Simulation summary

Calculations on intermetallic Ru₂RhAl₃ (Cmmm, no. 65) with OFR2 yield a unit cell volume of 157.8 Å³ and a number of atoms in the cell of 12. Calculations on S₇Se₃Ti₂Zr₃ (P3m1, no. 156) with rev-vdW-DF2 yield a unit cell volume of 328.1 Å³ and a number of formula units Z of 1. Calculations on the zinc chromium fluoride ZnCrF₅ (C2/c, no. 15) with r2SCAN+U yield a unit cell volume of 336.6 Å³, a number of atoms in the cell of 28 and a volume per atom of 12.02 Å³. Calculations on NSc₄Se₃ (Cmmm, no. 65) with WC yield a unit cell volume of 280.9 Å³ and a number of atoms in the cell of 16. Calculations on wurtzite CdTe (P63mc) with rSCAN yield a unit cell volume (Z = 2) of 141.6 Å³. With revPBE, we obtain for ZrZn2Al (P4/mmm) a unit cell volume of 68.55 Å³ and a number of atoms in the cell of 4. With LDA, we obtain for the gallium telluride Ga₂Te₅ (I4/m, no. 87) a unit cell volume (Z = 2) of 404.7 Å³. With BEEF-vdW, we obtain for the niobium arsenide Nb₃As (Pm3̄n, no. 223) a unit cell volume (8 atoms) of 136.1 Å³ and a volume per atom of 17.02 Å³. With r2SCAN+U, we obtain for the strontium cobalt iron oxide Sr₂CoFeO₆ (I4/mmm, no. 139) a unit cell volume (Z = 2) of 228.0 Å³ and a volume per atom of 11.40 Å³. With GGA-PBEsol, we obtain for intermetallic HfMnRhNi (P4̄2m, no. 111) a unit cell volume of 230.5 Å³ and a number of atoms in the cell of 16. With r²SCAN, we obtain for the indium oxide In₂O₃ (R3̄, no. 148) a unit cell volume (hexagonal axes) of 789.0 Å³, a number of formula units Z of 12 and a volume per atom of 13.15 Å³. Calculations on the lanthanum scandium aluminum oxide LaScAl₂O₆ (Imm2, no. 44) with WC yield a unit cell volume (20 atoms) of 205.7 Å³ and a volume per atom of 10.28 Å³. Calculations on B₂CaS₆Si (P1, no. 1) with vdW-DF3-opt1 yield a unit cell volume (10 atoms) of 177.1 Å³. Calculations on FePd3 (I4/mmm) with HISS yield a unit cell volume of 116.2 Å³ and a number of atoms in the cell of 8. Calculations on SnGe7 (P3m1) with MACE-MPA-0 (machine-learned potential) yield a unit cell volume (8 atoms) of 199.0 Å³. With r²SCAN, we obtain for the lead germanide PbGe (P3m1, no. 156) a unit cell volume (Z = 3) of 181.6 Å³. Calculations on intermetallic MgIr₄ (I4/m, no. 87) with GGA-PBEsol yield a unit cell volume (Z = 2) of 142.5 Å³. Calculations on intermetallic Ru₂CoAl₄ (R3̄m, no. 166) with r²SCAN yield a unit cell volume (hexagonal axes, 21 atoms) of 296.5 Å³. With HSE, we obtain for the nickel iridium silicide NiIr₂Si₂ (P3̄m1, no. 164) a unit cell volume of 66.42 Å³ and a number of formula units Z of 1. With HSE, we obtain for the barium copper zinc arsenide Ba₂CuZn₂As₃ (P6₃/mmc, no. 194) a unit cell volume (16 atoms) of 395.7 Å³ and a volume per atom of 24.73 Å³. With HSE, we obtain for F₃Sb (Ama2, no. 40) a unit cell volume of 285.8 Å³ and a number of atoms in the cell of 16. With PET-OMat-S (machine-learned potential), we obtain for ZrAgSb (Pnma) a unit cell volume of 259.3 Å³ and a number of formula units Z of 4. Calculations on the titanium aluminum gallium oxide Ti₂AlGaO₆ (R3, no. 146) with GGA-PBEsol yield a unit cell volume (hexagonal axes) of 294.7 Å³, a number of formula units Z of 3 and a volume per atom of 9.823 Å³. With LDA, we obtain for BInSb₂ (R3m, no. 160) a unit cell volume (hexagonal axes) of 300.8 Å³ and a number of formula units Z of 3. Calculations on the rubidium niobium phosphide Rb₆NbP₄ (P6₃mc, no. 186) with r2SCAN+rVV10 yield a unit cell volume of 787.2 Å³ and a number of atoms in the cell of 22. Calculations on cristobalite-type AsBO₄ with MS2 yield a unit cell volume of 137.3 Å³ and a number of formula units Z of 2. With PET-MAD-S 1.6 (machine-learned potential), we obtain for LaAlO3 (I4/mcm) a unit cell volume (Z = 4) of 215.9 Å³. Calculations on intermetallic Rh₂CoNiAl₄ (P4/mmm, no. 123) with PET-OMat-S (machine-learned potential) yield a unit cell volume of 102.3 Å³ and a number of atoms in the cell of 8. Calculations on the zirconium telluride ZrTe₂ (P3̄m1, no. 164) with PBE+D3(BJ) (remark: doubtful) yield a unit cell volume (3 atoms) of 85.08 Å³ and a volume per atom of 28.36 Å³. With GGA-PBEsol, we obtain for Sc3NbP4 (P63/mmc) a unit cell volume of 276.5 Å³ and a number of atoms in the cell of 16. Calculations on HfCo2Si2 (Pbcm) with r²SCAN yield a unit cell volume of 255.6 Å³, a number of atoms in the cell of 20 and a volume per atom of 12.78 Å³. Calculations on the lithium iron oxide LiFeO₂ (P4̄m2, no. 115) with r2SCAN+U yield a unit cell volume of 43.48 Å³ and a number of formula units Z of 1.